formula; space group; case; functional; Seebeck coefficient with 10¹⁹ holes per cm³ at 900 K by AMSET [μV/K]; peak power factor with holes at 900 K by AMSET [μW/(cm K²)]; peak power factor with holes at 900 K by AMSET along the best axis [μW/(cm K²)]; ratio of the best axis's peak power factor with holes at 900 K by AMSET to the worst axis's at that doping; peak figure of merit with holes at 900 K for an assumed lattice
Ag2CdGeS4; P-42m; temperature: 900, bands: hse06, carriers: holes, doping: 19; AMSET without the carriers' screening of phonons (r²SCAN's bands fitted to HSE06's, with spin-orbit coupling); 494; 6.2; 6.6; 1.2; 0.41